Calculated properties

r2SCAN+rVV10 run on monoclinic B7Se2 (C2/m) finished: unit cell volume = 412.2 Å³, number of formula units Z = 4
SevenNet-0 (machine-learned potential) run on hexagonal La2ScAlO6 (P-6m2) finished: volume of the unit cell (10 atoms) = 145.6 Å³
DFT-r2SCAN run on monoclinic Sc2AlInO6 (P21/c) finished: unit cell volume = 211.1 Å³, number of formula units Z = 2, volume per atom = 10.56 Å³
DFT-PBE run on ZnInAlS4 (R3m) finished: conventional cell volume (hexagonal axes) = 439.7 Å³, number of atoms in the cell = 21
HISS run on orthorhombic HfTa3Pd2Sb6 (Fmm2) finished: conventional cell volume (48 atoms) = 979.2 Å³, volume per atom = 20.40 Å³
r2SCAN0 run on tetragonal Ba23Sr8CaO32 (P4/mmm) finished: unit cell volume = 1272 Å³, number of atoms in the cell = 64, volume per atom = 19.87 Å³
DFT-r2SCAN run on Ca3Ce2UN6 (C2/m) finished: cell volume V (24 atoms) = 375.4 Å³
DFT-r2SCAN run on trigonal Hg6S3Se2Te (P3m1) (remark: doubtful: two programs disagree under PBEsol) finished: unit cell volume = 344.5 Å³, number of atoms in the cell = 12
DFT-r2SCAN run on trigonal Ba8Bi15VO48 (P312) finished: unit cell volume = 1244 Å³, number of formula units Z = 1, volume per atom = 17.28 Å³
PET-OMAD-S (machine-learned potential) run on TcSi (P213) finished: unit cell volume = 105.7 Å³, number of atoms in the cell = 8
r2SCAN+rVV10 run on monoclinic GdI2Cl (C2/m) finished: unit cell volume = 652.3 Å³, number of formula units Z = 4
DFT-HSE06 run on Ba3Ti3O6(BO3)2 (P-62m) finished: volume of the unit cell = 253.8 Å³, number of atoms in the cell = 20
r2SCAN+rVV10 run on tetragonal HgIn2Te4 (P-42c) finished: unit cell volume = 492.7 Å³, number of formula units Z = 2
PBE+U run on tetragonal EuIr4Al8 (I4/mmm) finished: cell volume = 422.5 Å³, number of formula units Z = 2, volume per atom = 16.25 Å³
DFT-PBEsol run on rhombohedral ordered Mg0.5Cd0.5S (R3m) finished: volume of the unit cell (hexagonal axes) = 283.7 Å³, number of atoms in the cell = 12
DFT (LDA) run on monteponite (cadmium oxide) finished: unit cell volume = 100.5 Å³, number of atoms in the cell = 8
DFT-r2SCAN run on Cd3(CO3)(SeO3)(OH)2 (Pnma) finished: unit cell volume (60 atoms) = 714.6 Å³, volume per atom = 11.91 Å³
PBEsol+U run on anatase titanium dioxide finished: conventional cell volume = 139.5 Å³, number of formula units Z = 4
DFT-r2SCAN run on tetragonal tantalum pentoxide (Ta2O5) (I41/amd) finished: unit-cell volume = 386.4 Å³, number of atoms in the cell = 28
DFT-PBEsol run on orthorhombic Ag2FBr (Amm2) (remark: doubtful: the cell's symmetry or starting geometry may have kept it from a lower structure) finished: unit-cell volume (8 atoms) = 151.1 Å³, volume per atom = 18.88 Å³
DFT-r2SCAN run on monoclinic MgSi3 (P21/m) finished: unit-cell volume (Z = 16) = 1306 Å³
DFT-r2SCAN run on monoclinic LiPd3Si2 (P21/m) finished: conventional cell volume (Z = 2) = 162.8 Å³
DFT-r2SCAN run on monoclinic Cr2TiS4 (Cm) finished: unit cell volume = 238.0 Å³, number of formula units Z = 2
r2SCAN+U run on Cu2MgMn3O8 (R-3m) finished: cell volume V (hexagonal axes, 42 atoms) = 428.0 Å³, volume per atom = 10.19 Å³